DFT results

When AgPdSbS3 (P212121) is calculated with r2SCAN shifted to the HSE06 gap, the refractive index at 589 nm (along a) is 3.55, the refractive index at 589 nm (along b) is 4.22 and the refractive index at 589 nm (along c) is 4.86.
When Cs2POF5 (I4mm) is calculated with PBEsol, the elastic constant C33 is 28.04 GPa, the elastic constant C44 is 7.10 GPa, the Poisson's ratio (Hill average) is 0.341, the longitudinal speed of sound in a polycrystal is 2.669 km/s, the transverse speed of sound in a polycrystal is 1.313 km/s and the elastic Debye temperature is 163.6 K.
We ran r2SCAN on a (0001)-oriented VFe4AlSi2 surface (R-3m) (outermost layer half a plane of Fe, subsurface Si, from the bulk band edges) and found that its surface electron affinity is 3.8 eV.
We ran r2SCAN on Cs2KCo3Se6 (C2/m) and found that its lowest optical phonon at the zone centre (negative if imaginary) is 51.67 cm⁻¹.
When LaNiC (P42/mmc) is calculated with r2SCAN, the absorption of a small sphere in water (400 to 700 nm) is 18 μm²/μm³ and the absorption of a small sphere in water (700 to 1350 nm) is 7.2 μm²/μm³.
We ran r2SCAN with HSE06 band edges on a native calcium interstitial in CaMg2As2 (P-3m1) (in the growth that favours it most) (remark: further charges may be stable) and found that its formation energy with Fermi level in mid gap is 1.44 eV.
We ran r2SCAN on Ba2AuIn7 (P-4m2) and found that its interband ε2 (0.5 eV) is 58, its interband ε2 (0.75 eV) is 26, its interband ε2 (1 eV) is 20, its interband ε2 (1.25 eV) is 22, its interband ε2 (1.5 eV) is 28 and its interband ε2 (2 eV) is 21.
We ran r2SCAN on La2RuRh3Si4 (P-4m2) and found that its volume is 18 Å³/atom.
When Ni6In2N (Fm-3m) is calculated with PBEsol, the lowest optical phonon at the zone centre (negative if imaginary) is 96.06 cm⁻¹, the electron-phonon coupling constant λ is 0.156 and the electrons' mean free path at 300 K is 10.75 nm.
When a hydrogen interstitial in anti-CdCl2-type Cs2O (in the growth that favours it most) is calculated with r2SCAN+rVV10 with HSE06 band edges (remark: further charges may be stable), the formation energy with Fermi level at valence band top (charge +1) is -1.39 eV and the formation energy with Fermi level at valence band top (charge -1) is 3.00 eV.
We ran r2SCAN on Pd2NiGa (Fmmm) and found that its bulk modulus is 177 GPa.
When HgInZrI6 (P312) is calculated with r2SCAN+rVV10, the hole mass (in the ab plane) is 4.0 m_e.
We ran PBEsol on Ba2La2O5 (P4/mmm) (remark: without LO-TO splitting) and found that its top optical phonon is 601 cm-1.
When a (110)-oriented filled skutterudite LaFe4Sb12 surface (outermost layer half a plane of Sb, subsurface Fe2Sb2) is calculated with r2SCAN, the work function is 4.6 eV.
We ran r2SCAN on NbPt9Zn2 (P4/mmm) and found that its energy of formation is -0.5 eV/atom.
When Al substituting for Zn in La2PdZn (P21/m) (1 in 8) is calculated with r2SCAN, the substitution energy is 0.0 eV.
When ZrTi5C3 (C2/m) is calculated with r2SCAN, the elastic constant (C44) is 86.8 GPa, the elastic constant (C55) is 126 GPa, the elastic constant (C66) is 88.9 GPa, the elastic constant (C15) is -2.4 GPa, the elastic constant (C25) is 14.5 GPa and the elastic constant (C35) is 4.8 GPa.
We ran r2SCAN + spin-orbit coupling on ZnSnSi2O6 (C2/c) and found that its valence spin splitting is 0.00 meV, its valence spin splitting coefficient α is 0.00 eV Å, its conduction spin splitting is 0.00 meV and its conduction spin splitting coefficient α is 0.00 eV Å.
We ran r2SCAN on Mo2IrB2 (Pnnm) and found that its reflectance (450 nm) is 54 %, its reflectance (550 nm) is 62 %, its reflectance (633 nm) is 66 % and its reflectance (650 nm) is 66 %.
We ran HSE12s on FeAu2Sb (I4/mmm) (remark: not the ground state) and found that its density of states within about 0.2 eV of the Fermi level is 0.275 states/eV per atom, its spin polarisation near the Fermi level is -2.49 % and its largest spin moment on one atom is 3.728 μB.
We ran PBEsol on a (001)-oriented YCo2In surface (Pmma) (14.1 Å film) and found that its work function is 4.0 eV.
We ran r2SCAN on Hf2Pb2CGe3 (Pmm2) and found that its lowest optical phonon at the zone centre (negative if imaginary) is -86.92 cm⁻¹.
We ran r2SCAN on Cu2FeSnSe4 (I-42m) (at 300 K) and found that its lattice thermal conductivity is 6.5 W/(m K), its isotopically pure lattice thermal conductivity is 6.6 W/(m K), its lattice thermal conductivity in 100 nm grains is 2.8 W/(m K), its lattice thermal diffusivity is 3.8 mm²/s, its isochoric heat capacity is 1.72 MJ/(m³ K) and its heat capacity weighted anharmonic linewidth percent of frequency is 2.2.
We ran HSE06 on ZrMo2SiC4 (P3m1) (-0.5% biaxial strain in the (11-20) plane) and found that its density of states within about 0.2 eV of the Fermi level is 0.227 states/eV per atom.